r²SCAN+U run on Na₄NiO₃ in #9 finished: unit cell volume = 465.0 Å³, number of formula units Z = 4, volume per atom = 14.53 Å³
MS0 run on CaZrIr₂ in #123 finished: unit cell volume = 75.13 Å³, number of formula units Z = 1
r2SCAN meta-GGA run on TiIrSbO₆ in #102 finished: unit cell volume (Z = 2) = 198.9 Å³, volume per atom = 11.05 Å³
HSE06 hybrid DFT run on Heusler Rh2CuSn in Fm-3m finished: unit cell volume = 231.8 Å³, number of formula units Z = 4
r²SCAN+rVV10 run on NaTlBi₂S₄ in #12 finished: unit cell volume = 403.4 Å³, number of formula units Z = 2, volume per atom = 25.21 Å³
MACE-MPA-0 (machine-learned potential) run on InGa₃Al₂N₆ in #115 finished: unit cell volume (Z = 1) = 143.4 Å³
r2SCAN meta-GGA run on Y₂ZrO₅ in #62 finished: unit cell volume (Z = 4) = 377.3 Å³
r²SCAN+rVV10 run on Ba4SnSb in I41/amd finished: unit cell volume = 1135 Å³, number of formula units Z = 4
r²SCAN+rVV10 run on SrAgAuSnS₄ in #82 finished: unit cell volume = 371.8 Å³, number of atoms in the cell = 16, volume per atom = 23.24 Å³
r2SCAN meta-GGA run on Hf₁₀Ga₆N in #162 finished: unit cell volume = 309.0 Å³, number of formula units Z = 1
r²SCAN+rVV10 run on MoO₃-II in #11 finished: unit cell volume (8 atoms) = 98.80 Å³
r²SCAN+rVV10 run on Mg₈Ni₃Rh in #12 finished: unit cell volume (24 atoms) = 394.0 Å³
r²SCAN+rVV10 run on pyrite-type MnTe₂ in #205 finished: unit cell volume = 328.2 Å³, number of formula units Z = 4
r²SCAN+rVV10 run on In2TaF8 in P-1 finished: unit cell volume (11 atoms) = 172.7 Å³, volume per atom = 15.70 Å³
r²SCAN+rVV10 run on SeF in #1 finished: unit cell volume = 169.6 Å³, number of formula units Z = 4
r2SCAN meta-GGA run on GaF3 in R-3c finished: unit cell volume (hexagonal axes, Z = 6) = 276.2 Å³
DFT (PBE) run on ordered Sr₀.₅Ca₁.₅HgSn in #115 finished: unit cell volume = 237.3 Å³, number of atoms in the cell = 8
DFT-LDA run on CaTiF₆ in #12 finished: unit cell volume (Z = 2) = 268.9 Å³
MACE-MPA-0 (machine-learned potential) run on In8P4As3Sb in P3m1 finished: unit cell volume (16 atoms) = 461.3 Å³
PET-OMAD-S (machine-learned potential) run on Ti₄CN₃ in #221 finished: unit cell volume (8 atoms) = 75.29 Å³
r²SCAN+rVV10 run on C₈H₂₀Br₄N₂Pb in #14 finished: unit cell volume (Z = 2) = 793.8 Å³, volume per atom = 11.34 Å³
r2SCAN meta-GGA run on Sc₃GaO₆ in #148 finished: unit cell volume (hexagonal axes) = 682.2 Å³, number of formula units Z = 6
r2SCAN meta-GGA run on Si₂₈B₄C₃₁ in #215 finished: unit cell volume (63 atoms) = 641.3 Å³, volume per atom = 10.18 Å³
MACE-MPA-0 (machine-learned potential) run on ordered Ba₀.₅Ca₀.₅CuSi in #164 finished: unit cell volume (6 atoms) = 136.3 Å³